Calculated properties

Cu$_{4}$Al (space group #65); PBEsol; atomic volume: 13.4 Å³ per atom
AgRhF$_{4}$ (space group #15); r²SCAN shifted to the HSE06 gap; b-axis refractive index at 589 nm: 1.82; 589 nm refractive index for polarization 59° off the c-axis: 1.84; RI at 589 nm (vibration direction 21° from a): 1.97
BaF$_{2}$(110) with an Ag(111) overlayer; r²SCAN+rVV10 with HSE06 band edges; E$_{c}$ − E$_{F}$ at the interface: 4.20 eV
ordered Ga$_{0.8}$Al$_{0.2}$Sb (space group #82); TASK; electron effective mass: 0.06 mₑ
Ce2Re3Si5 (space group P4/mnc); r2SCAN; avg. Bader charge (Ce): 1.44 e; avg. Bader charge (Re): -0.68 e; avg. Bader charge (Si): -0.17 e
Al2UO6 (space group C2/m); r2SCAN; electron effective mass: 7.50 mₑ
NbBe12 (space group I4/mmm), (101) surface, ending in half a plane of Be over NbBe4; r2SCAN; workfunction: 4.65 eV
Sr$_{2}$ZnRhO$_{6}$ (space group #87); r2SCAN; elastic constant C$_{11}$: 226 GPa; elastic constant C$_{12}$: 87.8 GPa; elastic constant C$_{13}$: 121 GPa; elastic constant C$_{33}$: 206 GPa; elastic constant C$_{44}$: 23.3 GPa; elastic constant C$_{66}$: 56.2 GPa
Fd-3m Si(111) on Fm-3m LiF(100), fit 2; r²SCAN+rVV10; shortest distance across the interface: 1.80 angstrom
ikunolite (Bi4S3) (space group R-3m); r²SCAN+rVV10; enthalpy of formation: -0.28 eV atom⁻¹
Fd$\bar{3}$m NdPt$_{2}$(111)/Fm$\bar{3}$m Cu(111), coincidence cell 3; r²SCAN+rVV10; separation work: 2.89 J m⁻²; shortest distance across the interface: 2.42 angstrom; work function of NdPt$_{2}$ minus that of Cu: -0.915 eV
CsRbTeF6 (space group P3); PBEsol (remark: without LO-TO splitting); highest phonon wavenumber at q = 0 (without LO–TO splitting): 505 cm^-1
Cd$_{5}$MnO$_{4}$(OH)$_{7}$F$_{2}$(11$\bar{2}$0) surface (space group #156), non-spin-polarized; r²SCAN+rVV10; specific surface energy: 0.47 J m⁻²
Ba$_{2}$Sn$_{2}$Ge (space group #12); r2SCAN; unscreened free-electron (Drude) plasma energy: 2.16 eV; minimum principal-axis bare plasma energy ħω_p,min: 0.99 eV; position of the lowest plasmon resonance: 10.58 eV; solar energy absorption of an opaque layer: 51 %; VLT (10 nm film): 27 %; bandwidth of hyperbolic dispersion: 0.00 eV
Ag$_{2}$SeO$_{3}$ (space group #14), H interstitial defect ($\mathrm{H_{i}}$), chemical potentials set by the host's decomposition products; r²SCAN with HSE06 band edges (remark: further charges may be stable); formation energy at the VBM for charge state +1: -0.56 eV; formation energy at the VBM for charge state -1: 4.14 eV
marsturite (NaCaMn$_{3}$Si$_{5}$O$_{14}$(OH)); r²SCAN+U; enthalpy of formation: -2.78 eV atom⁻¹
Fd-3m YIr2(110) on F-43m GaSb(110); r²SCAN+rVV10 (remark: this method failed a lab check: work of separation); separation work: 2.53 J m⁻²
AgPtTe$_{4}$ (space group #12); r²SCAN+rVV10; DOS at E$_{F}$: 0.44 per eV per atom
MgSc$_{2}$HfS$_{6}$ (space group #146), valence-band holes; r²SCAN+SOC; thermoelectric power (TEP) at 900 K with doping of 1e+18 per cubic centimetre: 706 uV/K; thermoelectric power (TEP) at 900 K with doping of 1e+19 per cubic centimetre: 509 uV/K; thermoelectric power (TEP) at 900 K with doping of 1e+20 per cubic centimetre: 317 uV/K; thermoelectric power (TEP) at 900 K with doping of 1e+21 per cubic centimetre: 156 uV/K
La$_{6}$Ge$_{2}$AsSe$_{3}$ (space group #12); r²SCAN+rVV10; centre of gravity of the occupied Se 4p states with respect to the Fermi energy: -3.89 eV
Ca3As2 (space group R-3c); r²SCAN+rVV10; calculated direct band gap: 1.69 eV
Rb$_{3}$Li$_{2}$GaF$_{9}$ (space group #164); r2SCAN; ε$_{2}$ at 3 eV excluding the intraband (Drude) term: 0.00; ε$_{2}$ at 5 eV excluding the intraband (Drude) term: 0.00
Sr$_{3}$Ca$_{2}$Si$_{2}$N$_{6}$ (space group #15), conduction-band electrons; r²SCAN+SOC; thermoelectric power (TEP) at 300 K with doping of 1e+18 per cubic centimetre: -394 uV/K; thermoelectric power (TEP) at 300 K with doping of 1e+19 per cubic centimetre: -205 uV/K; thermoelectric power (TEP) at 300 K with doping of 1e+20 per cubic centimetre: -66 uV/K
Ag$_{3}$Br$_{3}$Cl$_{2}$ (space group #8); PBEsol; near-Fermi-level density of states (DOS, window half-width ≈ 0.4 eV): 0.451 states/eV per atom; energy relative to the composition-weighted average of Ag$_{3}$Cl$_{5}$ and Ag$_{3}$Br$_{5}$ in their C2/m forms: 2.656 meV/atom
La$_{2}$Th$_{3}$Ge$_{3}$C (space group #193); r2SCAN; atomic volume: 25.7 Å³ per atom
CsKZrS$_{3}$ (space group #15), antisite K on the Cs sublattice (KCs), at the chemical potential limit most favorable to the defect; r²SCAN+rVV10 with HSE06 band edges (remark: further charges may be stable); midgap formation energy: 0.28 eV
MgZn2S3 (space group Imm2); r2SCAN; wavenumber of the highest-lying longitudinal polar phonon: 404 cm^-1
Cs$_{2}$PoBr$_{4}$Cl$_{2}$ (space group #139); r²SCAN shifted to the HSE06 gap+SOC; refractive index n (λ → ∞): 2.11; ion-clamped dielectric constant: 4.44; index of refraction n for 589 nm light: 2.33; long-wavelength birefringence: 0.157; birefringence at 589 nm: 0.283; direct absorption onset at α = 1 μm⁻¹: 2.71 eV
Cs2AuCuSe2 (space group C2/m); SevenNet-0 (machine-learned potential); G$_{VRH}$: 6.72 GPa; Young's modulus E in the Hill approximation: 17.24 GPa; Poisson's ratio (Voigt–Reuss–Hill average): 0.283; aggregate compressional wave velocity V$_{P}$: 2.125 km s⁻¹; polycrystalline shear wave velocity: 1.169 km s⁻¹; Debye temperature Θ$_{D}$ from the average sound velocity: 114.9 K
PtAu$_{2}$Zn (space group #123), neutral missing Au atom (VAu), 32 atoms/cell; HSE06; near-Fermi-level density of states (DOS, window half-width ≈ 0.4 eV): 0.160 states/eV per atom
Sc$_{4}$PdCu$_{2}$Zn (space group #166); r2SCAN; bandwidth of hyperbolic dispersion: 0.00 eV; mean ε2 over 800–2500 nm (interband only, no Drude term): 26
CaAc$_{4}$Se$_{7}$ (space group #8); r²SCAN+rVV10; energy above the convex hull: 59 meV/atom; E$_{coh}$ per atom: 5.36 eV atom⁻¹; volumetric mass density: 6.53 g cm⁻³; heat of formation with spin-orbit effects included: -2.313 eV atom⁻¹